{"formula": "HoCo2In", "sg": "Pmma", "case": "(101) surface, ending in Ho over Co", "xc": "r²SCAN", "work function [eV]": 3.17}